Computed values

[r2SCAN+rVV10] BeSe(110) on top of cubic ZnS(110) (remark: this method missed its lab check): conduction offset (film less substrate) = 0.51 eV
[r2SCAN + SOC] ullmannite-type IrSbSe (P213), electrons (remark: The undoped crystal's own electrons and holes change the coefficient by 10 μV/K or more up to 10¹⁸ per cm³ at 900 K, and the second set's often at heavier doping and lower temperature too. Those values hang on the gap, and on giving electrons and holes the same relaxation time. r2SCAN usually makes a gap too narrow. HSE06 gives these bands a gap of 1.82 eV): Seebeck coefficient at 900 K (doping 1e+18 per cm³) = -787 μV/K, Seebeck coefficient at 900 K (doping 1e+19 per cm³) = -612 μV/K, Seebeck coefficient at 900 K (doping 1e+20 per cm³) = -414 μV/K, Seebeck coefficient at 900 K (doping 1e+21 per cm³) = -220 μV/K